DFT results

Compound; Space group; Case; Theory; Remark; Result; measured
Y2HfO5; C2/c; -; HSE06+BSE; -; "binding energy E_b of the lowest-energy direct exciton 0.762 eV; photon energy of the first optically allowed exciton resonance 5.702 eV; RI at 589 nm (incl. excitons) 2.053"; -
Mg2HfO4; Imma, orthorhombic; -; HSE06+BSE; -; "binding energy E_b of the lowest-energy direct exciton 1.069 eV; photon energy of the first optically allowed exciton resonance 5.200 eV; RI at 589 nm (incl. excitons) 1.871"; -
BaSb2AlGaO7; R3, rhombohedral; -; HSE06+BSE; -; "binding energy E_b of the lowest-energy direct exciton 0.822 eV; photon energy of the first optically allowed exciton resonance 3.790 eV; RI at 589 nm (incl. excitons) 2.026"; -
In6WO12; R-3, rhombohedral; -; G0W0+BSE; doubtful: the k-mesh, or the interpolation on it, may be too coarse; binding energy E_b of the lowest-energy direct exciton 0.508 eV; -
RbHO; Cmc21, orthorhombic; -; G0W0+BSE; -; "binding energy E_b of the lowest-energy direct exciton 0.835 eV; RI at 589 nm (incl. excitons) 1.627"; -
neon (Ne); Im-3m, cubic; -; HSE06+BSE; -; "binding energy E_b of the lowest-energy direct exciton 3.938 eV; photon energy of the first optically allowed exciton resonance 10.75 eV; RI at 589 nm (incl. excitons) 1.163"; Ne (solid): exciton binding energy 4.22 eV (n=1 bulk exciton, J=3/2, gap minus n=1 energy)
RbNa2OCl; P4/mbm; -; HSE06+BSE; -; binding energy E_b of the lowest-energy direct exciton 0.840 eV; -
BaAl2ZrO6; R32, rhombohedral; -; QSGW+BSE; -; "binding energy E_b of the lowest-energy direct exciton 0.567 eV; photon energy of the first optically allowed exciton resonance 5.298 eV; RI at 589 nm (incl. excitons) 2.054"; -
lanthanum tantalate (LaTaO4); I41/a, tetragonal; -; HSE06+BSE; doubtful; "binding energy E_b of the lowest-energy direct exciton 0.855 eV; photon energy of the first optically allowed exciton resonance 5.728 eV; RI at 589 nm (incl. excitons) 2.113"; -
C3H9ClSi; P21/m, monoclinic; -; HSE06+BSE; -; "binding energy E_b of the lowest-energy direct exciton 1.552 eV; photon energy of the first optically allowed exciton resonance 6.099 eV; RI at 589 nm (incl. excitons) 1.669"; -
Mg2ZnC3N6; C2/m, monoclinic; 16 GPa; HSE06+BSE; -; "binding energy E_b of the lowest-energy direct exciton 0.766 eV; photon energy of the first optically allowed exciton resonance 4.315 eV; RI at 589 nm (incl. excitons) 2.020"; -
H2TeNF5; P21; -; G0W0+BSE; -; "binding energy E_b of the lowest-energy direct exciton 2.705 eV; photon energy of the first optically allowed exciton resonance 4.561 eV; RI at 589 nm (incl. excitons) 1.477"; -
H2AlBr5; P1; -; HSE06+BSE; -; "binding energy E_b of the lowest-energy direct exciton 1.385 eV; photon energy of the first optically allowed exciton resonance 4.482 eV; RI at 589 nm (incl. excitons) 1.858"; -
Ba3Hf2SnO9; P-3m1, trigonal; lattice fixed to that of Ba3Ti2SnO9; HSE06+BSE; -; "binding energy E_b of the lowest-energy direct exciton 0.667 eV; photon energy of the first optically allowed exciton resonance 5.830 eV; RI at 589 nm (incl. excitons) 2.157"; -
Rb2K2AuBr2Cl; P2/m, monoclinic; -; HSE06+BSE; -; "binding energy E_b of the lowest-energy direct exciton 1.643 eV; photon energy of the first optically allowed exciton resonance 2.101 eV"; -
Cu2SiS3; Cmc21, orthorhombic; (1 1 0) surface plane, thickness t = 5.4 Å; HSE06+BSE; -; "binding energy E_b of the lowest-energy direct exciton 0.992 eV; photon energy of the first optically allowed exciton resonance 1.475 eV"; -